DFT results

C2SiTi (P3m1, #156) was studied in PBEsol, where its unit cell volume equals 45.89 Å³ and its number of formula units Z equals 1.
C3Si2Sn3 (Fmm2, #42) was studied in r²SCAN (remark: doubtful: it relaxed to a cell whose proportions differ from the given one's by over 8%), where its unit cell volume (Z = 4) equals 564.7 Å³.
Within HSE06, CaCdMg2Te4 (I4/mmm, #139) is found to have a unit cell volume of 454.2 Å³, a number of formula units Z of 2 and a volume per atom of 28.39 Å³.
Within PET-MAD-S 1.6 (machine-learned potential), BiSc4Te3 (Cmmm, #65) is found to have a unit cell volume (Z = 2) of 414.2 Å³ and a volume per atom of 25.89 Å³.